DFT results

Compound & Space group & Method & Result \\
\hline
Tl2US2F2 & C2/m & r2SCAN+rVV10 & energy above the hull (EAH) 110 meV/atom; cohesive energy 4.60 eV atom⁻¹; calculated density 7.41 g/cm3; ΔEf with SOC -1.899 eV atom⁻¹ \\
Ag3TiF7 & #160 & r2SCAN meta-GGA & G 18.9 GPa; E 52.1 GPa; Poisson's coefficient ν 0.38; calculated density 5.76 g/cm3; bulk modulus (K) 69.8 GPa; universal anisotropy 0.65 \\